* PtNi2Si [I4/mcm, No. 140]: r2SCAN electric field gradient Vzz at Ni -4.74 ×10²¹ V/m², nickel electric field gradient (EFG) asymmetry parameter 0.57, abs(CQ) for Ni 18.6 MHz, Ni NQR frequency ν_NQR (highest line) 9.78 MHz, electric field gradient Vzz at Si -2.15 ×10²¹ V/m², silicon electric field gradient (EFG) asymmetry parameter 0.00
* Ni6MnHf [P4/mmm, No. 123]: r2SCAN electric field gradient Vzz at Hf -0.04 ×10²¹ V/m², hafnium electric field gradient (EFG) asymmetry parameter 0.00, abs(CQ) for Hf 3.31 MHz, Hf NQR frequency ν_NQR (highest line) 0.710 MHz, electric field gradient Vzz at Mn -0.20 ×10²¹ V/m², manganese electric field gradient (EFG) asymmetry parameter 0.00
* MnSnO3 [R3c]: r2SCAN+U electric field gradient Vzz at O 7.45 ×10²¹ V/m², oxygen electric field gradient (EFG) asymmetry parameter 0.46, abs(CQ) for O 4.61 MHz, O NQR frequency ν_NQR (highest line) 1.33 MHz
* Pd2RhTi2 [Cmcm, No. 63]: r2SCAN electric field gradient Vzz at Pd -7.92 ×10²¹ V/m², palladium electric field gradient (EFG) asymmetry parameter 0.00, abs(CQ) for Pd 126 MHz, Pd NQR frequency ν_NQR (highest line) 37.9 MHz
* Ga6Zn2Ba [P4/mmm, No. 123]: r2SCAN electric field gradient Vzz at Ba -0.83 ×10²¹ V/m², barium electric field gradient (EFG) asymmetry parameter 0.00, abs(CQ) for Ba 4.73 MHz, Ba NQR frequency ν_NQR (highest line) 2.36 MHz, electric field gradient Vzz at Zn -3.73 ×10²¹ V/m², zinc electric field gradient (EFG) asymmetry parameter 0.00
* Mg3Te2Se [Cc, No. 9]: r2SCAN+rVV10 electric field gradient Vzz at Se 1.50 ×10²¹ V/m², selenium electric field gradient (EFG) asymmetry parameter 0.28
* MnAg4Cl6F [F-43m, No. 216]: r2SCAN+U+rVV10 electric field gradient Vzz at Ag 2.62 ×10²¹ V/m², silver electric field gradient (EFG) asymmetry parameter 0.00, electric field gradient Vzz at Mn 0.00 ×10²¹ V/m², electric field gradient Vzz at Cl -13.1 ×10²¹ V/m², chlorine electric field gradient (EFG) asymmetry parameter 0.80, abs(CQ) for Cl 25.9 MHz
* RbB3N2H12 [P21/c]: r2SCAN electric field gradient Vzz at Rb 1.59 ×10²¹ V/m², rubidium electric field gradient (EFG) asymmetry parameter 0.47, abs(CQ) for Rb 5.12 MHz, Rb NQR frequency ν_NQR (highest line) 2.65 MHz